Q: What does r2SCAN give for orthorhombic Cu2LaSb2 (Cmcm)?
A: The ħω_p is 4.00 eV, the rms band velocity at the Fermi level is 7.43 ×10⁵ m/s, the product of resistivity and mean free path is 25.5 ×10⁻¹⁶ Ω m², the ħω_p,min is 1.35 eV, the Drude plasma energy (maximum over directions) is 4.92 eV and the ρλ product along the best axis is 17.8 ×10⁻¹⁶ Ω m².

Q: What does r2SCAN give for monoclinic Ga2PdLa2 (C2/m)?
A: The ħω_p is 2.17 eV, the rms band velocity at the Fermi level is 3.53 ×10⁵ m/s, the product of resistivity and mean free path is 39.4 ×10⁻¹⁶ Ω m², the ħω_p,min is 1.89 eV, the Drude plasma energy (maximum over directions) is 2.57 eV and the ρλ product along the best axis is 29.4 ×10⁻¹⁶ Ω m².

Task: estimate the r2SCAN result for tetragonal uranium tetraboride (P4/mbm).
Answer: ħω_p 0.40 eV, rms band velocity at the Fermi level 1.02 ×10⁵ m/s, product of resistivity and mean free path 367 ×10⁻¹⁶ Ω m², ħω_p,min 0.39 eV, Drude plasma energy (maximum over directions) 0.40 eV and ρλ product along the best axis 356 ×10⁻¹⁶ Ω m²

Task: estimate the r2SCAN result for orthorhombic Ga5Ru6Mn (Cmmm).
Answer: ħω_p 3.55 eV, rms band velocity at the Fermi level 2.95 ×10⁵ m/s, product of resistivity and mean free path 13.3 ×10⁻¹⁶ Ω m², ħω_p,min 3.30 eV, Drude plasma energy (maximum over directions) 4.00 eV and ρλ product along the best axis 10.5 ×10⁻¹⁶ Ω m²

Q: What does r2SCAN give for Sc4In3Sn (Pmma)?
A: The ħω_p is 3.05 eV, the rms band velocity at the Fermi level is 3.52 ×10⁵ m/s, the product of resistivity and mean free path is 21.4 ×10⁻¹⁶ Ω m², the ħω_p,min is 2.62 eV, the Drude plasma energy (maximum over directions) is 3.43 eV and the ρλ product along the best axis is 18.9 ×10⁻¹⁶ Ω m².

Task: estimate the r2SCAN result for rhombohedral Rh3Zr2Mg2 (R-3m).
Answer: ħω_p 4.02 eV, rms band velocity at the Fermi level 4.71 ×10⁵ m/s, product of resistivity and mean free path 15.1 ×10⁻¹⁶ Ω m², ħω_p,min 3.19 eV, Drude plasma energy (maximum over directions) 4.38 eV and ρλ product along the best axis 12.9 ×10⁻¹⁶ Ω m²

Task: estimate the r2SCAN result for La2Cu4GaSi3 (P-4m2).
Answer: ħω_p 4.78 eV, rms band velocity at the Fermi level 6.68 ×10⁵ m/s, product of resistivity and mean free path 14.8 ×10⁻¹⁶ Ω m², ħω_p,min 3.68 eV, Drude plasma energy (maximum over directions) 5.24 eV and ρλ product along the best axis 12.4 ×10⁻¹⁶ Ω m²

Q: What does r2SCAN give for monoclinic Sn4Pt2Y3 (C2/m)?
A: The ħω_p is 2.72 eV, the rms band velocity at the Fermi level is 4.06 ×10⁵ m/s, the product of resistivity and mean free path is 29.6 ×10⁻¹⁶ Ω m², the ħω_p,min is 2.34 eV, the Drude plasma energy (maximum over directions) is 3.20 eV and the ρλ product along the best axis is 21.6 ×10⁻¹⁶ Ω m².

Task: estimate the r2SCAN result for hexagonal Rh3Ni3Co (P6_3/m).
Answer: ħω_p 4.16 eV, rms band velocity at the Fermi level 3.00 ×10⁵ m/s, product of resistivity and mean free path 11.2 ×10⁻¹⁶ Ω m², ħω_p,min 4.08 eV, Drude plasma energy (maximum over directions) 4.31 eV and ρλ product along the best axis 10.6 ×10⁻¹⁶ Ω m²

Task: estimate the r2SCAN result for orthorhombic AlCo2Sc (Pmma).
Answer: ħω_p 3.27 eV, rms band velocity at the Fermi level 3.05 ×10⁵ m/s, product of resistivity and mean free path 16.4 ×10⁻¹⁶ Ω m², ħω_p,min 2.51 eV, Drude plasma energy (maximum over directions) 3.90 eV and ρλ product along the best axis 13.5 ×10⁻¹⁶ Ω m²

Task: estimate the r2SCAN result for hexagonal Laves phase Ru2Sc.
Answer: ħω_p 4.01 eV, rms band velocity at the Fermi level 3.15 ×10⁵ m/s, product of resistivity and mean free path 10.3 ×10⁻¹⁶ Ω m², ħω_p,min 3.51 eV, Drude plasma energy (maximum over directions) 4.85 eV and ρλ product along the best axis 6.59 ×10⁻¹⁶ Ω m²

Task: estimate the r2SCAN result for monoclinic Pt2Y3Si4 (C2/m).
Answer: ħω_p 3.19 eV, rms band velocity at the Fermi level 4.45 ×10⁵ m/s, product of resistivity and mean free path 23.4 ×10⁻¹⁶ Ω m², ħω_p,min 2.49 eV, Drude plasma energy (maximum over directions) 3.53 eV and ρλ product along the best axis 19.9 ×10⁻¹⁶ Ω m²

Task: estimate the r2SCAN result for tetragonal NiFe (I4_1/amd).
Answer: ħω_p 6.84 eV, rms band velocity at the Fermi level 4.75 ×10⁵ m/s, product of resistivity and mean free path 8.14 ×10⁻¹⁶ Ω m², ħω_p,min 6.82 eV, Drude plasma energy (maximum over directions) 6.89 eV and ρλ product along the best axis 7.51 ×10⁻¹⁶ Ω m²

Q: What does r2SCAN give for monoclinic Pd6Sr2P (C2/m)?
A: The ħω_p is 3.68 eV, the rms band velocity at the Fermi level is 4.54 ×10⁵ m/s, the product of resistivity and mean free path is 18.3 ×10⁻¹⁶ Ω m², the ħω_p,min is 3.15 eV, the Drude plasma energy (maximum over directions) is 4.54 eV and the ρλ product along the best axis is 12.7 ×10⁻¹⁶ Ω m².

Q: What does r2SCAN give for monoclinic InAu2PtBa8 (P2/m)?
A: The ħω_p is 1.74 eV, the rms band velocity at the Fermi level is 2.61 ×10⁵ m/s, the product of resistivity and mean free path is 45.3 ×10⁻¹⁶ Ω m², the ħω_p,min is 1.64 eV, the Drude plasma energy (maximum over directions) is 1.91 eV and the ρλ product along the best axis is 37.7 ×10⁻¹⁶ Ω m².

Q: What does r2SCAN give for Pd14PtIn (Amm2)?
A: The ħω_p is 4.09 eV, the rms band velocity at the Fermi level is 2.73 ×10⁵ m/s, the product of resistivity and mean free path is 10.2 ×10⁻¹⁶ Ω m², the ħω_p,min is 3.25 eV, the Drude plasma energy (maximum over directions) is 4.46 eV and the ρλ product along the best axis is 8.84 ×10⁻¹⁶ Ω m².

Task: estimate the r2SCAN result for monoclinic Ni2Y3La2 (C2/m).
Answer: ħω_p 2.56 eV, rms band velocity at the Fermi level 2.74 ×10⁵ m/s, product of resistivity and mean free path 21.9 ×10⁻¹⁶ Ω m², ħω_p,min 2.27 eV, Drude plasma energy (maximum over directions) 2.70 eV and ρλ product along the best axis 20.1 ×10⁻¹⁶ Ω m²

Q: What does r2SCAN give for hexagonal Zn3Mg3La2Ge3 (P-62m)?
A: The ħω_p is 1.07 eV, the rms band velocity at the Fermi level is 3.29 ×10⁵ m/s, the product of resistivity and mean free path is 163 ×10⁻¹⁶ Ω m², the ħω_p,min is 1.01 eV, the Drude plasma energy (maximum over directions) is 1.18 eV and the ρλ product along the best axis is 140 ×10⁻¹⁶ Ω m².

Q: What does r2SCAN give for TiFe2Pt3 (Pmmm)?
A: The ħω_p is 5.09 eV, the rms band velocity at the Fermi level is 5.55 ×10⁵ m/s, the product of resistivity and mean free path is 11.5 ×10⁻¹⁶ Ω m², the ħω_p,min is 3.65 eV, the Drude plasma energy (maximum over directions) is 5.78 eV and the ρλ product along the best axis is 8.35 ×10⁻¹⁶ Ω m².

Task: estimate the r2SCAN result for VCo5Ni6 (Immm).
Answer: ħω_p 3.57 eV, rms band velocity at the Fermi level 2.80 ×10⁵ m/s, product of resistivity and mean free path 13.0 ×10⁻¹⁶ Ω m², ħω_p,min 3.32 eV, Drude plasma energy (maximum over directions) 4.03 eV and ρλ product along the best axis 10.7 ×10⁻¹⁶ Ω m²

Task: estimate the r2SCAN result for monoclinic SnGaPd6Sr2 (C2/m).
Answer: ħω_p 3.45 eV, rms band velocity at the Fermi level 5.58 ×10⁵ m/s, product of resistivity and mean free path 24.6 ×10⁻¹⁶ Ω m², ħω_p,min 3.02 eV, Drude plasma energy (maximum over directions) 3.86 eV and ρλ product along the best axis 20.5 ×10⁻¹⁶ Ω m²

Task: estimate the r2SCAN result for orthorhombic thorium digermanide (Cmcm).
Answer: ħω_p 3.32 eV, rms band velocity at the Fermi level 5.28 ×10⁵ m/s, product of resistivity and mean free path 25.9 ×10⁻¹⁶ Ω m², ħω_p,min 2.05 eV, Drude plasma energy (maximum over directions) 3.99 eV and ρλ product along the best axis 18.1 ×10⁻¹⁶ Ω m²

Q: What does r2SCAN give for tetragonal Ga4ZnRh5 (P4/mmm)?
A: The ħω_p is 4.68 eV, the rms band velocity at the Fermi level is 7.61 ×10⁵ m/s, the product of resistivity and mean free path is 20.2 ×10⁻¹⁶ Ω m², the ħω_p,min is 4.29 eV, the Drude plasma energy (maximum over directions) is 4.86 eV and the ρλ product along the best axis is 18.9 ×10⁻¹⁶ Ω m².

Q: What does r2SCAN give for tetragonal Sc4Ge2C (I4/mmm)?
A: The ħω_p is 1.29 eV, the rms band velocity at the Fermi level is 3.87 ×10⁵ m/s, the product of resistivity and mean free path is 126 ×10⁻¹⁶ Ω m², the ħω_p,min is 1.18 eV, the Drude plasma energy (maximum over directions) is 1.47 eV and the ρλ product along the best axis is 110 ×10⁻¹⁶ Ω m².